[HSE06] magnesium selenite (MgSeO3) (Pnma): calculated direct band gap = 5.93 eV
[r2SCAN+rVV10] Pb(OH)2 (P21): D_calc = 6.78 g cm⁻³, cohesive energy per atom = 3.81 eV/atom; vs experiment: Pb(OH)2 (phase not stated): density 5.69 g/cm³
[r2SCAN+U] MnFeAsO6 (P-421m): energy above the lowest-energy combination of other phases = 24 meV atom⁻¹
[r2SCAN] CuInCl2 (I-4m2): total magnetic moment per atom = 0.0 μB per atom
[r2SCAN+U] K2CoVO4(OH) (Cc): formation enthalpy = -1.9 eV/atom
[r2SCAN+U+rVV10] Fe2NBr3 (C2/m): volume = 25 Å³ per atom
[r2SCAN] Ti2NbB6 (P6/mmm), NSP calculation: bulk modulus = 272 GPa
[PBE] InAlO3 (R-3c): lowest zone-centre optic mode frequency (negative when imaginary) = -138.6 cm-1
[r2SCAN] Lu5Hf2Bi5 (P4/mmm): D_calc = 11.41 g cm⁻³, energy above the lowest-energy combination of other phases = 94 meV atom⁻¹, cohesive energy per atom = 4.48 eV/atom, electronic DOS g(E_F) = 0.48 per eV per atom
[WC] HfNi2 (Fd-3m), fixed HfW2 cell: highest spin magnetic moment among all atomic sites = 0.000 μ_B
[HSE06] NaAgBa2O4 (P4/mmm): calculated band gap E_g = 2.4 eV
[r2SCAN+rVV10] K2HgSnPo4 (I-42m): D_calc = 7.15 g cm⁻³, cohesive energy per atom = 2.52 eV/atom
[PBE] ordered NiSe0.5S0.5 (P-6m2): D_calc = 6.56 g cm⁻³, energy above the lowest-energy combination of other phases = 108 meV atom⁻¹, cohesive energy per atom = 4.04 eV/atom, electronic DOS g(E_F) = 0.67 per eV per atom
[HSE06@PBE] HfPtSi (F-43m), (001) biaxial strain, ε_∥ = +2.4%, ε_⊥ = 0: calculated band gap E_g = 1.3 eV
[r2SCAN] BaBe2(PO4)2 (C2/c) (remark: without LO-TO splitting): top zone-centre optical mode = 1268 cm-1
[PET-MAD-S 1.6 (machine-learned potential)] luzonite (Cu3AsS4): bulk modulus = 80 GPa